DFT results

Task: estimate the r2SCAN+U result for cubic VSiF₆ (Fm3̄m, no. 225).
Answer: unit cell volume 427.2 Å³, number of formula units Z 4 and volume per atom 13.35 Å³

Q: What does PET-MAD-S 1.6 (machine-learned potential) give for trigonal CsTlHfF₆ (P312, no. 149)?
A: The cell volume V is 210.4 Å³, the number of formula units Z is 1 and the volume per atom is 23.37 Å³.

Task: estimate the DFT-PBEsol result for orthorhombic Ag₃Cu₃SnGe (Pmm2, no. 25).
Answer: unit cell volume 123.6 Å³ and number of formula units Z 1

Q: What does r2SCAN+D4 give for tetragonal GaAlBi₂ (I4̄2d, no. 122)?
A: The unit cell volume is 508.6 Å³ and the number of atoms in the cell is 16.

Task: estimate the DFT (r2SCAN) result for tetragonal La₂Zn₇Sn (P4̄m2, no. 115).
Answer: volume of the conventional unit cell (Z = 1) 201.5 Å³ and volume per atom 20.15 Å³

Q: What does DFT (r2SCAN) give for monoclinic RbK₂GeF₈ (P2/m, no. 10)?
A: The conventional cell volume (Z = 1) is 191.4 Å³.

Q: What does r2SCAN+rVV10 give for C6H6F4N4O8 (P21/c)?
A: The unit-cell volume (Z = 2) is 547.1 Å³.

Q: What does TPSSh give for rhombohedral Lu₂C₃N₆ (R32, no. 155)?
A: The unit cell volume (hexagonal axes) is 484.1 Å³, the number of atoms in the cell is 33 and the volume per atom is 14.67 Å³.

Task: estimate the vdW-DF result for orthorhombic SrAuZnSi₂ (F222, no. 22).
Answer: unit cell volume 417.8 Å³ and number of formula units Z 4

Q: What does MACE-MPA-0 (machine-learned potential) give for monoclinic Mg₂SnSiN₄ (P2₁, no. 4)?
A: The conventional cell volume (16 atoms) is 200.7 Å³.

Q: What does r2SCAN+rVV10 give for trigonal Pb₃SnS₃I₂ (P3m1, no. 156)?
A: The volume of the unit cell is 273.6 Å³ and the number of formula units Z is 1.

Q: What does DFT (r2SCAN) give for monoclinic RbTlAgF₆ (C2, no. 5)?
A: The cell volume (Z = 2) is 357.8 Å³.